DFT results

WAlBa2O6 [Fm-3m, no. 225] by DFT (r2SCAN) → unit-cell volume (Z = 4) 500.0 Å³, volume per atom 12.50 Å³
ZnHgSe2 [R3m, no. 160] by MS-B86bl → unit-cell volume (hexagonal axes) 636.3 Å³, number of formula units Z 6
zinc thioaluminate [R3, no. 146] by DFT (r2SCAN) → unit-cell volume (hexagonal axes) 1701 Å³, number of formula units Z 9, volume per atom 27.00 Å³
MgCaAsH [P4/nmm, no. 129] by TPSSh → unit-cell volume 146.9 Å³, number of atoms in the cell 8
SnTi2Ca2O8 [C2/m, no. 12] by MACE-MPA-0 (machine-learned potential) → unit-cell volume (Z = 2) 346.2 Å³
TlAgTe [Pnma, no. 62] by DFT (r2SCAN) → unit-cell volume 342.1 Å³, number of atoms in the cell 12
PtIrB [P-3m1, no. 164] by r2SCAN+D4 → unit-cell volume (Z = 2) 72.84 Å³
4H-gallium arsenide by DFT (r2SCAN) → unit-cell volume (8 atoms) 181.9 Å³, volume per atom 22.74 Å³